Calculated properties

| crystal | symmetry | theory | result |
|---|---|---|---|
| WHfO4 | P4/nmm, no. 129 | r2SCAN meta-GGA | volume of the unit cell 123.3 Å³; number of atoms in the cell 12; volume per atom 10.27 Å³ |
| chalcopyrite CdGeAs2 | I-42d, no. 122 | r2SCAN meta-GGA | volume of the unit cell 404.9 Å³; number of formula units Z 4 |